Simulation summary

compound  space group  system  functional  remark  result
ErNiSi₂  Cmcm  -  DFT (r2SCAN)  -  PDOS(EF) of erbium 5d orbitals per eV per atom of Er 0.46; PDOS(EF) of nickel 3d orbitals per eV per atom of Ni 0.30; PDOS(EF) of silicon 3p orbitals per eV per atom of Si 0.19
Zn4V2O9  P21  interstitial Zn  r²SCAN with HSE06 band edges  -  (+2/+1) thermodynamic transition level above the valence band edge 2.80 eV; (+2/+1) thermodynamic transition level below the conduction band edge 1.19 eV; (+1/0) thermodynamic transition level above the valence band edge 3.01 eV
MnFe₂Ni  I4/mmm  -  DFT (r2SCAN)  -  product of resistivity and electron mean free path along the least favourable axis 11.6 ×10⁻¹⁶ Ω m²; charge-current spin polarization Pj -3 %
Sb2S3  P-1  holes  r²SCAN + SOC  -  thermoelectric power (TEP) at 600 K with doping of 1e+18 per cubic centimetre 656 uV/K; thermoelectric power (TEP) at 600 K with doping of 1e+19 per cubic centimetre 458 uV/K; thermoelectric power (TEP) at 600 K with doping of 1e+20 per cubic centimetre 263 uV/K; thermoelectric power (TEP) at 600 K with doping of 1e+21 per cubic centimetre 96 uV/K
VMoP₂  Pmc2₁  -  DFT (r2SCAN)  -  DOS at EF 0.46 per eV per atom
interface of GaAsSb (Sb fraction 0.125) with AlGaAs (Al fraction 0.25), coherently strained to (001)-oriented GaAs  -  -  HSE06 + SOC  -  electron barrier from GaAs₀.₈₇₅Sb₀.₁₂₅ into Al₀.₂₅Ga₀.₇₅As 0.205 eV; hole barrier from GaAs₀.₈₇₅Sb₀.₁₂₅ into Al₀.₂₅Ga₀.₇₅As 0.362 eV; calculated Eg(GaAs₀.₈₇₅Sb₀.₁₂₅) 1.06 eV; calculated Eg(Al₀.₂₅Ga₀.₇₅As) 1.62 eV
CsSO₃F  P2₁/c  -  DFT (r2SCAN)  -  Fröhlich coupling constant α for electrons 4.95; polaron binding energy E_pol (electron) 128 meV; polaron effective mass m*p (electron) 2.0 m0; average ħω_LO 24 meV
BeCd3Se2Te2  Pmm2  -  PET-OMat-S+D3(BJ) (machine-learned potential)  without LO-TO splitting  highest optical phonon frequency at Γ 445 cm^-1